Computed values

EAM (force field) predicts that CuCoNi2 [R-3m] has a conventional cell volume (hexagonal axes) of 134.1 Å³, a number of formula units Z of 3 and a volume per atom of 11.18 Å³.
PBE predicts that Ta3Ni4B7 [Cmcm] has a unit cell volume of 525.3 Å³ and a number of formula units Z of 4.
r2SCAN predicts that VWN2 [Imm2] has a unit cell volume (Z = 2) of 75.38 Å³ and a volume per atom of 9.422 Å³.
vdW-DF3-opt2 gives Ba3Ca2Bi2O2 [P-4m2] a cell volume V (9 atoms) of 271.9 Å³ and a volume per atom of 30.21 Å³.
PET-MAD-S 1.6 (machine-learned potential) gives Ga3AlAsSb3 [Pmm2] a volume of the unit cell (8 atoms) of 218.7 Å³ and a volume per atom of 27.34 Å³.
PBE predicts that Li4Zn4As3P [P-43m] has a unit cell volume of 207.0 Å³ and a number of atoms in the cell of 12.
r2SCAN predicts that InTa3O9 [P21/m] has a volume of the unit cell of 313.6 Å³, a number of atoms in the cell of 26 and a volume per atom of 12.06 Å³.
PET-OMat-S (machine-learned potential) gives SiGe [R3m] a cell volume (hexagonal axes) of 922.9 Å³ and a number of formula units Z of 21.
HSE06 predicts that LiLuPtSn [F-43m] has a cell volume V of 289.5 Å³ and a number of formula units Z of 4.
PET-OMat-S (machine-learned potential) predicts that TaNbSi2C4 [P3m1] has a unit cell volume of 99.44 Å³, a number of atoms in the cell of 8 and a volume per atom of 12.43 Å³.
optB88-vdW gives In2LuAlS6 [R3] a unit cell volume (hexagonal axes, Z = 3) of 649.5 Å³.
HSE06 gives BaPbCu2O4 [I4mm] a cell volume V of 245.1 Å³, a number of formula units Z of 2 and a volume per atom of 15.32 Å³.
PBE+D3(BJ) gives W3ReS6Se2 [P3m1] a unit cell volume of 213.6 Å³ and a number of atoms in the cell of 12.
TPSS predicts that AgPb [P4/mmm] has a unit cell volume (2 atoms) of 46.89 Å³ and a volume per atom of 23.45 Å³.
HSE06+D3(BJ) gives HfZr2TiTe8 [P2/m] a volume of the conventional unit cell (12 atoms) of 323.6 Å³ and a volume per atom of 26.97 Å³.
r2SCAN predicts that YbNi4As2 [P42/mnm] has a cell volume (Z = 2) of 192.4 Å³.
r2SCAN gives pyrochlore La2Sn2O7 a unit cell volume of 1235 Å³, a number of formula units Z of 8 and a volume per atom of 14.03 Å³.
r²SCAN+rVV10 gives Ca2GaAlSi2 [P-6m2] a volume of the conventional unit cell of 259.3 Å³, a number of atoms in the cell of 12 and a volume per atom of 21.61 Å³.
MACE-MPA-0+D3(BJ) (machine-learned potential) gives SnSe2 [C2/m] a unit-cell volume of 465.8 Å³ and a number of atoms in the cell of 18.
r2SCAN predicts that chalcopyrite CdGeAs2 has a cell volume of 403.3 Å³ and a number of formula units Z of 4.
r2SCAN predicts that CdAl4As4Se [R3m] has a volume of the unit cell (hexagonal axes, Z = 3) of 714.6 Å³.
EAM (force field) gives tetra-auricupride (AuCu) (remark: doubtful: it relaxed to a cell whose proportions differ from the given one's by over 8%) a conventional cell volume (Z = 1) of 28.22 Å³.
r2SCAN gives Nb3WO6 [R3] a unit-cell volume (hexagonal axes, Z = 3) of 339.5 Å³ and a volume per atom of 11.32 Å³.
r²SCAN+rVV10 predicts that Si3B4O12 [C2] has a unit cell volume of 422.9 Å³ and a number of atoms in the cell of 38.
PBE gives Sr3P4 [Fdd2] a unit cell volume of 1487 Å³ and a number of atoms in the cell of 56.
PET-OMat-S (machine-learned potential) predicts that AuSn2Sb3 [Cc] has a cell volume V (Z = 4) of 845.2 Å³ and a volume per atom of 35.22 Å³.
r2SCAN gives Pb16AuZr12Ti3O48 [P1] a conventional cell volume (80 atoms) of 1132 Å³.
r²SCAN+rVV10 gives TiSnO4 [P2/c] a unit cell volume of 131.4 Å³ and a number of atoms in the cell of 12.
r2SCAN predicts that Sr2P2S6 [P21/c] has a volume of the unit cell of 484.6 Å³, a number of formula units Z of 2 and a volume per atom of 24.23 Å³.
PBEsol predicts that Ti2FeRuB2 [Pmn21] has a volume of the unit cell of 129.7 Å³ and a number of atoms in the cell of 12.
r²SCAN+U predicts that KNaO [P4/nmm] has a conventional cell volume of 97.14 Å³, a number of atoms in the cell of 6 and a volume per atom of 16.19 Å³.
BLYP gives Mn2NiGaN [P4/mmm] (remark: doubtful) a cell volume (5 atoms) of 58.65 Å³.